Task: estimate the r²SCAN+rVV10 result for Ba₂SrPbSe₄ [P2/m].
Answer: energy separation ΔE to the next valence band 0.38 eV

Q: What does r2SCAN give for MgSiAsP [Cc]?
A: The αe is 0.262, the Eb (electron polaron) is 13 meV, the polaronic electron mass is 0.37 m0, the Fröhlich electron-phonon coupling parameter for holes is 0.278, the hole-polaron binding energy Eb is 14 meV and the polaron mass for holes is 0.38 m0.

Q: What does r2SCAN give for Ta on Mo's site next to a vacancy of S in 2H-MoS2 [P63/mmc]?
A: The (-2/-1) defect level above the top of the valence band is 1.14 eV.

Q: What does sX-LDA give for the (112̄0) surface plane of KZn₄P₃ [R3̄m] (t_film = 10.0 Å)?
A: The conduction band minimum below the vacuum level is 3.48 eV.

Q: What does HSE06 give for half-Heusler HfPtSn?
A: The computed smallest direct band-gap energy Eg,dir is 2.46 eV, the computed E_gap with SO coupling is 1.12 eV and the computed smallest direct gap including spin–orbit coupling (SOC) is 2.50 eV.

Q: What does r²SCAN+rVV10 give for BaSrPtZn [R3m]?
A: The minimum Pt–Zn interatomic distance is 2.57 Å, the minimum Sr–Zn interatomic distance is 3.22 Å and the minimum Ba–Pt interatomic distance is 3.34 Å.

Q: What does r2SCAN give for TiBe [Pm-3m]?
A: The imaginary part of the interband dielectric function at 3 eV is 20 and the imaginary part of the interband dielectric function at 5 eV is 5.4.

Q: What does r²SCAN+D3(BJ) give for neutral antisite cadmium on the zinc sublattice (next to 4 S) in Cd₅Zn₂S₆Se [R3m] (supercell size: 42 atoms, reference: pure elements)?
A: The E_form is 0.06 eV.

Task: estimate the r2SCAN result for the (001) surface plane of Sc₄O [Cmce] (top layer O, then Sc and, on the other side, top layer Sc, then 2 Sc).
Answer: mean surface energy γ 1.35 J m-2 and azimuthally averaged mean surface stress (tensile > 0) 0.3 N/m

Q: What does r²SCAN+rVV10 give for Cs₃Ta₂Ni₃S₈ [C2]?
A: The energy above the hull (EAH) is 36 meV atom⁻¹, the cohesion energy is 4.77 eV per atom, the calculated density is 4.70 g/cm3 and the E_form (SOC) is -1.118 eV per atom.

Task: estimate the DD-RSH-CAM result for Zr on Y's site in YCuTeS [P21/c].
Answer: (0/+1) defect level above the top of the valence band 0.89 eV and (0/+1) defect level below the bottom of the conduction band 0.28 eV

Task: estimate the r²SCAN+rVV10, for the best-conducting or the mean polarisation result for In₃Te₂Se₂ [C2/m] (wavelength: 633, thickness: 10) (remark: above a zero of ε1 at 0.98 eV that is too damped to count).
Answer: lowest plasmon energy ħω_p (highest-conductivity or averaged polarization) 14.99 eV